Simulation summary

| formula | space group | theory | remark | total spin moment [μB/formula unit] |
|---|---|---|---|---|
| Ag₂PtLi₂ | No. 166 | rev-vdW-DF2 | - | 0.00 |
| Gd3InC | Pm-3m | GGA-PBE | other calculations of this phase find no net moment | 21.21 |
| Ga₃ScS₆ | No. 163 | r²SCAN | - | 0.00 |
| FeHg₄Se₅ | No. 8 | r²SCAN | the magnetic order is undecided | 0.00 |
| Cr₂AsPS₈ | No. 8 | optB88-vdW | another spin order may be lower | 6.0 |
| HfNH | No. 216 | r2SCANh | - | 0.00 |
| RbLiGe2S5 | P2221 | r2SCAN+rVV10 | - | 0.00 |
| MoLi₂OF₅ | No. 8 | HSE | - | 1.00 |
| Y₈Ge₃I₈ | No. 10 | r2SCAN+rVV10 | - | 0.00 |
| Pd₁₃S₂ | No. 2 | r2SCAN+rVV10 | - | 0.00 |
| ZnAg₃Cl₆ | No. 36 | r²SCAN | - | 0.00 |
| ZnLaO₂ | No. 164 | r²SCAN | - | 0.00 |
| scheelite-type calcium tungsten oxide | - | r²SCAN | - | 0.00 |
| Pd₂Co₂Zr₅ | No. 64 | r²SCAN | - | 0.00 |
| Ti₄CBi₂ | No. 51 | r2SCAN+rVV10 | - | 0.00 |
| TaTi₂₄N₂₆ | No. 156 | r²SCAN | - | 0.00 |